Simulation summary

1. Cs3RbAs4H4 (P1): PBEsol (remark: doubtful: it relaxed to a cell whose proportions differ from the given one's by over 8%) cell volume 322.2 Å³, number of atoms in the cell 12
2. Zn5In2 (R-3m, No. 166): PBEsol cell volume V (hexagonal axes, 21 atoms) 385.4 Å³
3. IrAl2O6 (P-31c, No. 163): r2SCAN unit cell volume (18 atoms) 169.2 Å³
4. Ga3BP2Sb2 (Cm, No. 8): r2SCAN unit-cell volume 348.4 Å³, number of atoms in the cell 16
5. CdSe (P42/mnm): r2SCAN conventional cell volume 243.2 Å³, number of atoms in the cell 8, volume per atom 30.39 Å³
6. Co2Pt2Fe3Mn (Pmmm, No. 47): PBEsol cell volume 98.81 Å³, number of atoms in the cell 8
7. In2Ge2S3 (P-3m1, No. 164): r2SCAN+rVV10 unit-cell volume 170.9 Å³, number of formula units Z 1, volume per atom 24.41 Å³
8. Sr2AgSbO6 (I4/m): HSE06 unit-cell volume (Z = 2) 267.2 Å³, volume per atom 13.36 Å³
9. AgSb3Te4 (I4/mmm, No. 139): HISS unit cell volume (Z = 2) 469.5 Å³
10. InZr2C (Cm, No. 8): r2SCAN volume of the unit cell 147.2 Å³, number of atoms in the cell 8
11. SiGe (P6_3/mmc, No. 194): GFN1-xTB (tight binding) cell volume 74.35 Å³, number of formula units Z 2
12. VIr2Zn (P4/mmm): r2SCAN+SOC conventional cell volume 54.74 Å³, number of atoms in the cell 4
13. Be6CN3 (R-3): r2SCAN conventional cell volume (hexagonal axes, Z = 6) 491.4 Å³
14. Si5Ge7 (C2): LDA unit cell volume (24 atoms) 450.4 Å³, volume per atom 18.77 Å³
15. Tl3SrLi2 (P6/mmm, No. 191): r2SCAN cell volume V 155.4 Å³, number of formula units Z 1, volume per atom 25.90 Å³
16. GeSi4C5 (P3m1, No. 156): PET-OMAD-S (machine-learned potential) unit cell volume 106.5 Å³, number of atoms in the cell 10